Calculated properties

We ran r2SCAN meta-GGA on BaV2O4 (space group P21/m) and found that its total magnetic moment is 0.00 μB/formula unit. When VP2O7 (space group Fdd2) is calculated with r2SCAN meta-GGA, the total magnetic moment is 0.00 μB/formula unit. When PbCaFeNbO6 (space group F-43m) is calculated with RPBE (remark: another spin order may be lower), the total magnetic moment is 4.92 μB/formula unit. When KMoF6 (space group P4_2/mcm) is calculated with DFT (PBE), the total magnetic moment is 0.00 μB/formula unit.